Simulation summary

Q: What does DFT (r2SCAN) give for Ba2PdZn3 (Fmmm)?
A: The energy above hull is 39 meV/atom, the cohesive energy is 2.46 eV/atom, the states at Fermi level is 0.55 per eV per atom, the unenhanced Sommerfeld coefficient is 7.80 mJ/(mol K²) and the density is 5.83 g/cm³.

Task: estimate the DFT (r2SCAN) result for Ta3WB4 (Pm).
Answer: energy above hull 0.0 meV/atom, cohesive energy 7.84 eV/atom, states at Fermi level 0.25 per eV per atom, unenhanced Sommerfeld coefficient 4.72 mJ/(mol K²), density 14.54 g/cm³ and formation energy with spin-orbit coupling -0.764 eV/atom

Task: estimate the DFT (r2SCAN) result for Sr2MgPd3Ge4 (P-4m2).
Answer: energy above hull 55 meV/atom, cohesive energy 3.95 eV/atom, states at Fermi level 0.48 per eV per atom, unenhanced Sommerfeld coefficient 11.2 mJ/(mol K²) and density 6.58 g/cm³

Q: What does DFT (r2SCAN) give for FePdCu (P2_1/m)?
A: The energy above hull is 77 meV/atom, the cohesive energy is 4.26 eV/atom, the states at Fermi level is 0.44 per eV per atom, the unenhanced Sommerfeld coefficient is 3.09 mJ/(mol K²) and the density is 9.63 g/cm³.

Q: What does DFT (r2SCAN) give for Sr2BiIrO6 (P2_1/c)?
A: The energy above hull is 42 meV/atom, the cohesive energy is 4.91 eV/atom, the states at Fermi level is 0.26 per eV per atom, the unenhanced Sommerfeld coefficient is 6.1 mJ/(mol K²), the density is 7.82 g/cm³ and the formation energy with spin-orbit coupling is -1.873 eV/atom.

Task: estimate the DFT (r2SCAN) result for Ba4SrAu2 (Ima2).
Answer: energy above hull 58 meV/atom, cohesive energy 2.84 eV/atom, states at Fermi level 0.80 per eV per atom, unenhanced Sommerfeld coefficient 13.23 mJ/(mol K²), density 5.02 g/cm³ and formation energy with spin-orbit coupling -0.438 eV/atom

Task: estimate the DFT (r2SCAN) result for Rh3Zn2 (P4/mmm).
Answer: energy above hull 51 meV/atom, cohesive energy 4.15 eV/atom, states at Fermi level 0.63 per eV per atom, unenhanced Sommerfeld coefficient 7.40 mJ/(mol K²) and density 10.89 g/cm³

Q: What does r²SCAN+rVV10 give for K4Ac3PaSe8 (R-3m)?
A: The energy above hull is 30 meV/atom, the cohesive energy is 4.67 eV/atom, the states at Fermi level is 0.26 per eV per atom, the unenhanced Sommerfeld coefficient is 9.9 mJ/(mol K²), the density is 5.36 g/cm³ and the formation energy with spin-orbit coupling is -1.932 eV/atom.

Q: What does r²SCAN+rVV10 give for PdAsSe4 (P2/m)?
A: The energy above hull is 54 meV/atom, the cohesive energy is 3.22 eV/atom, the states at Fermi level is 0.43 per eV per atom, the unenhanced Sommerfeld coefficient is 6.06 mJ/(mol K²) and the density is 6.24 g/cm³.

Q: What does DFT (r2SCAN) give for La4CO3 (Cmmm)?
A: The energy above hull is 7 meV/atom, the cohesive energy is 6.38 eV/atom, the states at Fermi level is 0.32 per eV per atom, the unenhanced Sommerfeld coefficient is 6.08 mJ/(mol K²) and the density is 7.07 g/cm³.

Q: What does DFT (r2SCAN) give for La2Pd4AuAs3 (P-4m2)?
A: The energy above hull is 61 meV/atom, the cohesive energy is 4.54 eV/atom, the states at Fermi level is 0.46 per eV per atom, the unenhanced Sommerfeld coefficient is 10.9 mJ/(mol K²), the density is 9.35 g/cm³ and the formation energy with spin-orbit coupling is -0.913 eV/atom.

Task: estimate the DFT (r2SCAN) result for Hf2Co5AlB2 (P4/mbm).
Answer: energy above hull 0.0 meV/atom, cohesive energy 5.78 eV/atom, states at Fermi level 0.27 per eV per atom, unenhanced Sommerfeld coefficient 6.4 mJ/(mol K²), density 10.3 g/cm³ and formation energy with spin-orbit coupling -0.552 eV/atom

Task: estimate the DFT (r2SCAN) result for NiPt3 (I4/mmm).
Answer: energy above hull 40 meV/atom, cohesive energy 5.49 eV/atom, states at Fermi level 1.24 per eV per atom, unenhanced Sommerfeld coefficient 11.68 mJ/(mol K²), density 18.67 g/cm³ and formation energy with spin-orbit coupling -0.056 eV/atom

Q: What does r²SCAN+U give for CeU4O10 (I4/mmm)?
A: The energy above hull is 18 meV/atom, the states at Fermi level is 0.26 per eV per atom, the unenhanced Sommerfeld coefficient is 9.2 mJ/(mol K²), the density is 10.17 g/cm³ and the states at Fermi level with spin-orbit coupling is 0.27 per eV per atom.

Q: What does DFT (r2SCAN) give for UNp5S6 (C2/m)?
A: The energy above hull is 0.0 meV/atom, the cohesive energy is 5.77 eV/atom, the states at Fermi level is 0.53 per eV per atom, the unenhanced Sommerfeld coefficient is 15.1 mJ/(mol K²), the density is 9.97 g/cm³ and the formation energy with spin-orbit coupling is -1.942 eV/atom.

Q: What does DFT (r2SCAN) give for Ti4NSe5 (C2/m)?
A: The energy above hull is 118 meV/atom, the cohesive energy is 4.96 eV/atom, the states at Fermi level is 0.48 per eV per atom, the unenhanced Sommerfeld coefficient is 11.3 mJ/(mol K²) and the density is 5.44 g/cm³.

Q: What does DFT (r2SCAN) give for BaCu2Ge (P6_3/mmc)?
A: The energy above hull is 79 meV/atom, the cohesive energy is 3.71 eV/atom, the states at Fermi level is 0.38 per eV per atom, the unenhanced Sommerfeld coefficient is 3.64 mJ/(mol K²) and the density is 6.34 g/cm³.

Task: estimate the DFT (r2SCAN) result for Ti6In2C (Fm-3m).
Answer: energy above hull 30 meV/atom, cohesive energy 4.92 eV/atom, states at Fermi level 0.81 per eV per atom, unenhanced Sommerfeld coefficient 17.10 mJ/(mol K²) and density 5.87 g/cm³

Q: What does DFT (r2SCAN) give for YNiAl3 (Pnma)?
A: The energy above hull is 0.0 meV/atom, the cohesive energy is 4.54 eV/atom, the states at Fermi level is 0.37 per eV per atom, the unenhanced Sommerfeld coefficient is 4.35 mJ/(mol K²) and the density is 4.38 g/cm³.

Task: estimate the DFT (r2SCAN) result for Sc6CoNi5 (Cmmm).
Answer: energy above hull 6 meV/atom, cohesive energy 4.78 eV/atom, states at Fermi level 0.52 per eV per atom, unenhanced Sommerfeld coefficient 14.5 mJ/(mol K²) and density 5.51 g/cm³

Task: estimate the DFT (r2SCAN) result for Ir4PdGa5 (P4/mmm).
Answer: energy above hull 23 meV/atom, cohesive energy 5.14 eV/atom, states at Fermi level 0.21 per eV per atom, unenhanced Sommerfeld coefficient 4.8 mJ/(mol K²), density 14.49 g/cm³ and formation energy with spin-orbit coupling -0.439 eV/atom

Q: What does DFT (r2SCAN) give for Ti3Mo2Au (P4/mmm)?
A: The energy above hull is 43 meV/atom, the cohesive energy is 5.05 eV/atom, the states at Fermi level is 0.92 per eV per atom, the unenhanced Sommerfeld coefficient is 12.96 mJ/(mol K²), the density is 9.15 g/cm³ and the formation energy with spin-orbit coupling is -0.270 eV/atom.

Task: estimate the DFT (r2SCAN) result for BaRhIrO6 (P312).
Answer: energy above hull 36 meV/atom, cohesive energy 4.90 eV/atom, states at Fermi level 0.31 per eV per atom, unenhanced Sommerfeld coefficient 6.66 mJ/(mol K²), density 6.54 g/cm³ and formation energy with spin-orbit coupling -1.411 eV/atom

Q: What does DFT (r2SCAN) give for SrAgAlGe2 (I-4m2)?
A: The energy above hull is 67 meV/atom, the cohesive energy is 3.56 eV/atom, the states at Fermi level is 0.39 per eV per atom, the unenhanced Sommerfeld coefficient is 4.55 mJ/(mol K²) and the density is 5.72 g/cm³.

Task: estimate the DFT (r2SCAN) result for VMnSi4 (C2/m).
Answer: energy above hull 39 meV/atom, cohesive energy 4.74 eV/atom, states at Fermi level 0.31 per eV per atom, unenhanced Sommerfeld coefficient 4.38 mJ/(mol K²) and density 5.06 g/cm³

Task: estimate the DFT (r2SCAN) result for Ca2RhIr3Ge4 (P-4m2).
Answer: energy above hull 44 meV/atom, cohesive energy 5.38 eV/atom, states at Fermi level 0.41 per eV per atom, unenhanced Sommerfeld coefficient 9.8 mJ/(mol K²), density 9.72 g/cm³ and formation energy with spin-orbit coupling -0.717 eV/atom

Q: What does DFT (r2SCAN) give for SrAg2Zn5 (Immm)?
A: The energy above hull is 113 meV/atom, the cohesive energy is 1.97 eV/atom, the states at Fermi level is 0.42 per eV per atom, the unenhanced Sommerfeld coefficient is 7.84 mJ/(mol K²) and the density is 6.81 g/cm³.

Q: What does r²SCAN+rVV10 give for Cs3Pu3SbS8 (R-3m)?
A: The energy above hull is 23 meV/atom, the cohesive energy is 4.36 eV/atom, the states at Fermi level is 0.62 per eV per atom, the unenhanced Sommerfeld coefficient is 21.8 mJ/(mol K²), the density is 5.37 g/cm³ and the formation energy with spin-orbit coupling is -1.631 eV/atom.

Q: What does DFT (r2SCAN) give for Au6GaSi (P-1)?
A: The energy above hull is 102 meV/atom, the cohesive energy is 3.47 eV/atom, the states at Fermi level is 0.34 per eV per atom, the unenhanced Sommerfeld coefficient is 6.32 mJ/(mol K²), the density is 14.53 g/cm³ and the formation energy with spin-orbit coupling is 0.029 eV/atom.

Q: What does DFT (r2SCAN) give for VCrRhIr (Pmmm)?
A: The energy above hull is 39 meV/atom, the cohesive energy is 5.53 eV/atom, the states at Fermi level is 0.64 per eV per atom, the unenhanced Sommerfeld coefficient is 6.04 mJ/(mol K²), the density is 12.21 g/cm³ and the formation energy with spin-orbit coupling is -0.346 eV/atom.

Q: What does DFT (r2SCAN) give for V8Zn2C3N3 (P-3m1)?
A: The energy above hull is 75 meV/atom, the cohesive energy is 5.60 eV/atom, the states at Fermi level is 0.38 per eV per atom, the unenhanced Sommerfeld coefficient is 14.2 mJ/(mol K²) and the density is 6.17 g/cm³.

Q: What does DFT (r2SCAN) give for Sc5MnIr6 (Immm)?
A: The energy above hull is 20 meV/atom, the cohesive energy is 6.50 eV/atom, the states at Fermi level is 0.23 per eV per atom, the unenhanced Sommerfeld coefficient is 6.4 mJ/(mol K²), the density is 12.28 g/cm³ and the formation energy with spin-orbit coupling is -0.973 eV/atom.